Simulation summary

1. In3NbO4 (space group Imm2): DFT (LDA) cell volume 278.8 Å³, number of atoms in the cell 16, volume per atom 17.42 Å³
2. ScZnAlO4 (space group R3m): MACE-MPA-0 (machine-learned potential) cell volume (hexagonal axes, Z = 3) 234.0 Å³, volume per atom 11.14 Å³
3. lanthanum scandium oxide (LaScO3) (space group R3c): r²SCAN+D3(BJ) cell volume (hexagonal axes, Z = 6) 395.5 Å³
4. HfSiO4 (space group I-4m2): DFT (LDA) cell volume 132.7 Å³, number of atoms in the cell 12
5. Ac2Cu2O5 (space group Pbam): r²SCAN+U cell volume 240.1 Å³, number of atoms in the cell 18, volume per atom 13.34 Å³
6. ordered Cd0.25Hg0.25Zn0.5S (space group P3m1): Stillinger-Weber (force field) cell volume 177.9 Å³, number of atoms in the cell 8
7. CoRu2 (space group Cmcm): HSE03 cell volume (12 atoms) 147.0 Å³
8. K3LiBr4 (space group Pm-3m): DFT-PBEsol cell volume 255.8 Å³, number of formula units Z 1
9. V2Mn3CoSi2 (space group R3m): HSE12s cell volume (hexagonal axes, 24 atoms) 257.0 Å³, volume per atom 10.71 Å³
10. AuSCl (space group P2_1/c): rev-vdW-DF2 cell volume 298.6 Å³, number of formula units Z 4
11. Ba2SmInTe5 (space group Cmc2_1): PBE+D3 cell volume 1283 Å³, number of atoms in the cell 36
12. LaMnRuO6 (space group P312): DFT-r2SCAN cell volume (9 atoms) 115.4 Å³, volume per atom 12.82 Å³
13. Li3HgZn2In3S9 (space group Cm): DFT-r2SCAN cell volume (36 atoms) 715.0 Å³, volume per atom 19.86 Å³
14. Ti2Ni2InSb (space group I-42d): PET-OMat-S (machine-learned potential) cell volume (24 atoms) 420.2 Å³, volume per atom 17.51 Å³
15. Ta2VB6 (space group P6/mmm): DFT-PBEsol cell volume 77.76 Å³, number of formula units Z 1
16. CaCu4Sb12 (space group Im-3): DFT-PBEsol cell volume 827.0 Å³, number of atoms in the cell 34, volume per atom 24.32 Å³
17. TaRh3H (space group Pm-3m): DFT-PBE cell volume (5 atoms) 61.20 Å³, volume per atom 12.24 Å³
18. InMoO3 (space group R-3): r²SCAN+U cell volume (hexagonal axes) 374.7 Å³, number of formula units Z 6, volume per atom 12.49 Å³
19. D022 titanium trialuminide: optB88-vdW cell volume (Z = 2) 127.3 Å³
20. MoRuCu (space group I4mm): r²SCAN-L cell volume 83.34 Å³, number of atoms in the cell 6
21. Mo4CrNiP6 (space group C2/m): DFT-PBE cell volume 337.7 Å³, number of atoms in the cell 24, volume per atom 14.07 Å³
22. Ca2MgZnN2I2 (space group Cmm2): PBEsol+D3 cell volume 379.9 Å³, number of formula units Z 2
23. MgTiAu4 (space group Cmmm): DFT-HSE06 cell volume (12 atoms) 203.6 Å³, volume per atom 16.96 Å³
24. ordered Cs0.25Rb0.5K0.25I (space group Cmmm): DFT-r2SCAN cell volume 816.6 Å³, number of atoms in the cell 16